DFT results

1. Ti3Pd5 (P4/mmm, no. 123), +1.2% uniaxial strain along [100]: PET-OMat-S (machine-learned potential) energy relative to the unstrained cell 0.087 meV/atom, uniaxial stress, positive in tension 0.151 GPa
2. Ag2GeSSe2 (Cmc2_1, no. 36), +1.2% biaxial strain in the (001) plane: PBEsol energy relative to the unstrained cell 1.714 meV/atom, mean in-plane stress, positive in tension 1.005 GPa, density of states within about 0.4 eV of the Fermi level 0.129 states/eV per atom
3. Ta4N5 (I4/m, no. 87), -2% biaxial strain in the (100) plane: PET-OMAD-S (machine-learned potential) energy relative to the unstrained cell 19.50 meV/atom, mean in-plane stress, positive in tension -14.68 GPa
4. In4GaN5 (I-4, no. 82), +1.2% biaxial strain in the (001) plane: PET-OMat-S+D3(BJ) (machine-learned potential) energy relative to the unstrained cell 2.161 meV/atom, mean in-plane stress, positive in tension 1.890 GPa
5. Co3Ni (P6_3/mmc, no. 194), -2.4% uniaxial strain along [1-100]: MACE-MPA-0 (machine-learned potential) energy relative to the unstrained cell 5.929 meV/atom, uniaxial stress, positive in tension -7.314 GPa
6. AlB2-type tantalum diboride (P6/mmm, no. 191), +3% biaxial strain in the (10-10) plane, other dimensions held: MACE-MPA-0 (machine-learned potential) energy relative to the unstrained cell 28.11 meV/atom, mean in-plane stress, positive in tension 15.40 GPa
7. B2NP (P-4m2), -1.5% biaxial strain in the (110) plane: PET-OMat-S (machine-learned potential) energy relative to the unstrained cell 6.652 meV/atom, mean in-plane stress, positive in tension -8.350 GPa
8. La2Mn2O3Te2 (I4/mmm, no. 139), -2.4% biaxial strain in the (100) plane, other dimensions held: MACE-MPA-0 (machine-learned potential) energy relative to the unstrained cell 14.21 meV/atom, mean in-plane stress, positive in tension -4.955 GPa